According to r2SCAN+rVV10, C10H10N12O2Zn (P2_1/c) has a DOS effective mass m_d* of the conduction band of 4.7 m0, a N_c at 300 K of 2.5e+20 cm^-3, an E_CB2 − E_CB1 of 0.00 eV, an effective mass (holes) of 3.3 m0, a m_h* (DOS) of 6.7 m0 and a N_v at 300 K of 4.4e+20 cm^-3.
According to DFT (r2SCAN), Eu1 Ir1 P1 (P2_13) has a mean Bader effective charge Q_B of Eu of 1.40 e, a mean Bader effective charge Q_B of Ir of -0.95 e and a mean Bader effective charge Q_B of P of -0.45 e.
At the DFT (r2SCAN) level, Cu2 Ge1 S2 Te1 (Cm) shows an average volume per atom of 20.9 Å^3/atom.
According to r2SCAN+SOC, Br2 I2 Pb1 Tl2 (I4/mmm) has a band gap E_g including spin-orbit coupling (r2SCAN) of 1.39 eV.
At the r2SCAN shifted to the HSE06 gap+SOC level, Hg1 K1 Te1 Tl1 (F-43m) shows a long-wavelength limit of the optical refractive index n_∞ of 3.46, an electronic contribution to the dielectric constant of 12.0, a refractive index n (λ = 589 nm) of 4.21, a direct optical absorption onset E_onset at 1 μm⁻¹ of 1.12 eV, a computed offset of the absorption onset above the band gap of 0.01 eV and a direct optical absorption onset E_onset at 10 μm⁻¹ of 1.63 eV.
At the WC level, the point defect Co_Fe in L21 MnFe2Si (substituted fraction x = 1/16) shows an electronic DOS in a window of about ±0.4 eV centered on the Fermi energy of 0.784 states/eV per atom, a near-E_F spin polarization of 83.74 %, a total spin magnetic moment of the cell of 25.01 μ_B and a maximum atom-resolved spin moment of 2.411 μ_B.
At the r2SCAN+rVV10 level, the (211) surface of Sr2Pt (Fm-3m) shows an electron work function of 2.82 eV.
At the hybrid DFT (HSE06) level, Cu1 Li14 Mn1 O9 (P3) (+2% biaxial strain parallel to (0001)) shows a net magnetic moment μ of 0.24 μB per atom.
According to Boltzmann equation in r2SCAN, Cd3Te2S (P3m1) has a relative coherence contribution to the lattice thermal conductivity at 300 K (BTE, r2SCAN) of 2.29 %, a κ_ph anisotropy ratio (max/min, 300 K, r2SCAN-BTE) of 1.04, a lowest directional κ_L at 300 K (r2SCAN, phonon BTE) of 3.52 W/(m K), a mean fractional phonon linewidth at T = 300 K from r²SCAN Boltzmann transport calculations of 2.97 % and an average κ_L (r2SCAN, 300 K) of 3.61 W/(m K).
At the r2SCAN with the gap of HSE06, with independent particles level, Al4 Ga2 S9 (Cmc2_1) shows a k_film(193 nm) of 0.99 and an optical constant n of the film at a wavelength of 193 nm of 2.62.
According to DFT (r2SCAN), Pd1 Rh1 V1 Zn1 (P4mm) has a formation energy of -0.45 eV/atom.
According to DFT (r2SCAN), H1 Tl2 Zr6 (Fm-3m) has a mean Bader basin volume V_Bader of Zr of 19.0 Å^3, a mean Bader basin volume V_Bader of Tl of 30.2 Å^3 and a mean Bader basin volume V_Bader of H of 6.1 Å^3.